compound; space group; functional; Pugh ratio (K/G); longitudinal wave velocity [km s⁻¹]; shear sound velocity [km s⁻¹]; mean sound velocity v_m [km s⁻¹]; θ_Debye [K]; minimum lattice thermal conductivity [W m⁻¹ K⁻¹]
C6H14O2S2; P-1; r2SCAN+rVV10; 2.15; 3.88; 2.08; 2.32; 334; 1.0